{"compound": "Sr2CuWO6 (strontium copper tungstate)", "space_group": "I4/m", "method": "r2SCAN and HSE06", "optical dielectric constant": 4.41, "phonon contribution to the static permittivity": 18.3, "index of refraction": 2.10, "double refraction": 0.109, "electronic zero-frequency reflectivity R(0)": 0.126, "electronic polarisability [Å³ per formula unit]": 15.8}
{"compound": "strontium calcium selenide (Sr3CaSe4)", "space_group": "Cmmm", "method": "hybrid DFT (HSE06)", "optical dielectric constant": 4.73, "index of refraction": 2.17, "double refraction": 0.001, "electronic zero-frequency reflectivity R(0)": 0.137, "electronic polarisability [Å³ per formula unit]": 31.0}
{"compound": "KHI2", "space_group": "C2/m", "method": "r2SCANh", "optical dielectric constant": 2.94, "frequency of the lowest Γ-point optical mode [1/cm]": 36, "frequency of the highest optical mode at the Γ point (LO–TO splitting included) [1/cm]": 1236}
{"compound": "Sr5SnSe6", "space_group": "C2/m", "method": "r2SCAN and r2SCAN+rVV10", "optical dielectric constant": 5.71, "phonon contribution to the static permittivity": 13.6, "index of refraction": 2.39, "double refraction": 0.004, "electronic zero-frequency reflectivity R(0)": 0.168, "electronic polarisability [Å³ per formula unit]": 52.5}
{"compound": "vistepite (Mn4SnH2Si4B2O18)", "method": "hybrid DFT (HSE06)", "optical dielectric constant": 2.88, "index of refraction": 1.70, "double refraction": 0.016, "electronic zero-frequency reflectivity R(0)": 0.067, "electronic polarisability [Å³ per formula unit]": 31.3}
{"compound": "ruthenium oxide (Ru2O5)", "space_group": "C2/m", "method": "hybrid DFT (HSE06)", "optical dielectric constant": 12.1, "index of refraction": 3.48, "double refraction": 1.920, "electronic zero-frequency reflectivity R(0)": 0.307, "electronic polarisability [Å³ per formula unit]": 16.4}
{"compound": "TiCoBi intermetallic", "space_group": "F-43m", "method": "DFT (r2SCAN)", "optical dielectric constant": 20.4, "phonon contribution to the static permittivity": 11.6, "index of refraction": 4.52, "double refraction": 0.000, "electronic zero-frequency reflectivity R(0)": 0.406, "electronic polarisability [Å³ per formula unit]": 11.1}
{"compound": "orthorhombic lutetium orthoaluminate", "method": "DFT (r2SCAN)", "optical dielectric constant": 3.82, "phonon contribution to the static permittivity": 11.8, "index of refraction": 1.96, "double refraction": 0.036, "electronic zero-frequency reflectivity R(0)": 0.105, "electronic polarisability [Å³ per formula unit]": 5.74, "experiment": "refractive index = 1.94 (298 K, Ce-activated)"}
{"compound": "gadolinium hafnium oxide (Gd4Hf3O12)", "space_group": "P-1", "method": "r2SCAN and HSE06", "optical dielectric constant": 3.97, "phonon contribution to the static permittivity": 13.6, "index of refraction": 1.99, "double refraction": 0.038, "electronic zero-frequency reflectivity R(0)": 0.110, "electronic polarisability [Å³ per formula unit]": 30.6}
{"compound": "sodium gadolinium titanium oxide (NaGdTiO4)", "space_group": "Pbcm", "method": "r2SCAN and HSE06", "remark": "has imaginary modes", "optical dielectric constant": 3.87, "index of refraction": 1.97, "double refraction": 0.085, "electronic zero-frequency reflectivity R(0)": 0.106, "electronic polarisability [Å³ per formula unit]": 10.3, "highest polar LO phonon frequency [1/cm]": 922}
{"compound": "tin tantalum niobium oxide (SnTaNbO6)", "space_group": "Cm", "method": "DFT (r2SCAN)", "remark": "has imaginary modes", "optical dielectric constant": 4.79, "index of refraction": 2.19, "double refraction": 0.228, "electronic zero-frequency reflectivity R(0)": 0.139, "electronic polarisability [Å³ per formula unit]": 17.8, "highest polar LO phonon frequency [1/cm]": 883}
{"compound": "silver nickel fluoride (Ag5Ni2F12)", "space_group": "C2/m", "method": "hybrid DFT (HSE06)", "optical dielectric constant": 3.59, "index of refraction": 1.90, "double refraction": 0.333, "electronic zero-frequency reflectivity R(0)": 0.096, "electronic polarisability [Å³ per formula unit]": 29.1}
{"compound": "Zn2GeO4 (zinc orthogermanate)", "space_group": "P4_122", "method": "hybrid DFT (HSE06)", "optical dielectric constant": 3.69, "index of refraction": 1.92, "double refraction": 0.001, "electronic zero-frequency reflectivity R(0)": 0.099, "electronic polarisability [Å³ per formula unit]": 8.21, "experiment": "Zn2GeO4 (hexagonal, R-3): refractive index = 1.802 (at 589 nm, along c)"}
{"compound": "Sr2FeAsO6", "space_group": "Fm-3m", "method": "hybrid DFT (HSE06)", "optical dielectric constant": 4.53, "index of refraction": 2.13, "double refraction": 0.000, "electronic zero-frequency reflectivity R(0)": 0.130, "electronic polarisability [Å³ per formula unit]": 14.7}
{"compound": "cesium sodium chromium fluoride (Cs2NaCrF6)", "space_group": "R-3m", "method": "hybrid DFT (HSE06)", "optical dielectric constant": 2.25, "index of refraction": 1.50, "double refraction": 0.005, "electronic zero-frequency reflectivity R(0)": 0.040, "electronic polarisability [Å³ per formula unit]": 11.9}
{"compound": "barium bismuth phosphide (Ba6BiP3)", "space_group": "P2_1/m", "method": "r2SCAN and r2SCAN+rVV10", "optical dielectric constant": 7.72, "phonon contribution to the static permittivity": 8.65, "index of refraction": 2.78, "double refraction": 0.119, "electronic zero-frequency reflectivity R(0)": 0.222, "electronic polarisability [Å³ per formula unit]": 66.3}
{"compound": "wulfenite (lead molybdenum oxide)", "space_group": "I4_1/a", "method": "DFT (r2SCAN)", "optical dielectric constant": 4.90}
{"compound": "barium manganese platinum oxide (Ba2MnPtO6)", "space_group": "P-3m1", "method": "r2SCAN+U and HSE06", "remark": "has imaginary modes", "optical dielectric constant": 4.57, "index of refraction": 2.14, "double refraction": 0.533, "electronic zero-frequency reflectivity R(0)": 0.131, "electronic polarisability [Å³ per formula unit]": 18.8, "highest polar LO phonon frequency [1/cm]": 650}
{"compound": "Gd2HfO5", "space_group": "C2/c", "method": "hybrid DFT (HSE06)", "optical dielectric constant": 3.87, "index of refraction": 1.97, "double refraction": 0.072, "electronic zero-frequency reflectivity R(0)": 0.106, "electronic polarisability [Å³ per formula unit]": 13.5}
{"compound": "Al4 As4 Cd1 S1", "space_group": "R3m", "method": "DFT (r2SCAN)", "optical dielectric constant": 7.67, "frequency of the lowest Γ-point optical mode [1/cm]": 42, "frequency of the highest optical mode at the Γ point (LO–TO splitting included) [1/cm]": 474}
{"compound": "β-Li3TaO4", "space_group": "C2/c", "method": "hybrid DFT (HSE06)", "optical dielectric constant": 3.44, "index of refraction": 1.85, "double refraction": 0.094, "electronic zero-frequency reflectivity R(0)": 0.090, "electronic polarisability [Å³ per formula unit]": 7.97}
{"compound": "Sr2GeS4", "space_group": "P21/m", "method": "r2SCAN and r2SCAN+rVV10", "remark": "has imaginary modes", "optical dielectric constant": 4.64, "index of refraction": 2.15, "double refraction": 0.016, "electronic zero-frequency reflectivity R(0)": 0.134, "electronic polarisability [Å³ per formula unit]": 22.7, "highest polar LO phonon frequency [1/cm]": 438}
{"compound": "Ba2 Hf1 S2 Te2", "space_group": "I4/mmm", "method": "hybrid DFT (HSE06)", "optical dielectric constant": 7.32, "index of refraction": 2.71, "double refraction": 0.038, "electronic zero-frequency reflectivity R(0)": 0.212, "electronic polarisability [Å³ per formula unit]": 35.1}
{"compound": "Ba1 La1 Nb1 O6 Zn1", "space_group": "P1", "method": "hybrid DFT (HSE06)", "optical dielectric constant": 4.51, "index of refraction": 2.12, "double refraction": 0.037, "electronic zero-frequency reflectivity R(0)": 0.129, "electronic polarisability [Å³ per formula unit]": 17.0}
{"compound": "K3DyV2O8", "space_group": "P-3m1", "method": "DFT (r2SCAN)", "optical dielectric constant": 3.17, "index of refraction": 1.78, "double refraction": 0.010, "electronic zero-frequency reflectivity R(0)": 0.079, "electronic polarisability [Å³ per formula unit]": 22.8, "highest polar LO phonon frequency [1/cm]": 1011}
{"compound": "SrMn(CO3)2", "space_group": "R-3", "method": "HSE06, on the structure from r2SCAN+U", "optical dielectric constant": 2.73}
{"compound": "Bi1 S1 Sb1 Te2", "space_group": "R3m", "method": "r2SCAN and r2SCAN+rVV10", "optical dielectric constant": 20.5, "phonon contribution to the static permittivity": 64.3, "index of refraction": 4.53, "double refraction": 1.142, "electronic zero-frequency reflectivity R(0)": 0.407, "electronic polarisability [Å³ per formula unit]": 32.0}
{"compound": "Au1 F6 O3 Ru2", "space_group": "Cm", "method": "r2SCAN and HSE06", "remark": "has imaginary modes", "optical dielectric constant": 6.94, "index of refraction": 2.63, "double refraction": 1.010, "electronic zero-frequency reflectivity R(0)": 0.202, "electronic polarisability [Å³ per formula unit]": 27.7, "highest polar LO phonon frequency [1/cm]": 915}
{"compound": "cesium magnesium hydride (Cs4Mg3H10)", "space_group": "Cmce", "method": "DFT (r2SCAN)", "optical dielectric constant": 3.22, "phonon contribution to the static permittivity": 5.00, "index of refraction": 1.79, "double refraction": 0.023, "electronic zero-frequency reflectivity R(0)": 0.081, "electronic polarisability [Å³ per formula unit]": 31.9}
{"compound": "lanthanum manganese nitride (La2MnN3)", "space_group": "Immm", "method": "hybrid DFT (HSE06)", "optical dielectric constant": 10.1, "index of refraction": 3.17, "double refraction": 0.771, "electronic zero-frequency reflectivity R(0)": 0.271, "electronic polarisability [Å³ per formula unit]": 16.4}
{"compound": "LuBi2O4Cl", "space_group": "P4/mmm", "method": "hybrid DFT (HSE06)", "optical dielectric constant": 4.86, "index of refraction": 2.20, "double refraction": 0.132, "electronic zero-frequency reflectivity R(0)": 0.141, "electronic polarisability [Å³ per formula unit]": 17.6}
{"compound": "indium gallium fluoride (In3Ga2F9)", "space_group": "R-3c", "method": "DFT (r2SCAN)", "remark": "has imaginary modes", "optical dielectric constant": 3.16, "index of refraction": 1.78, "double refraction": 0.043, "electronic zero-frequency reflectivity R(0)": 0.078, "electronic polarisability [Å³ per formula unit]": 23.1, "highest polar LO phonon frequency [1/cm]": 546}